Calculated properties

* SrTeO4 (Pbcn): r2SCAN electron polaron level below the CBM 2.26 eV, stabilization energy due to electron self-trapping 0.63 eV, electron self-trapping energy at a metal or metalloid site 0.63 eV